Calculations on glassy P-doped SiO$_2$ (5 cation % P) with r2SCAN+rVV10 (remark: a learned potential made the glass) yield a density of 2.24 g/cc.

With HSEsol, we obtain for GaZn$_2$AgS$_4$ (I$\bar{4}$2m) a magnetic moment per atom of 0.00 μB/atom.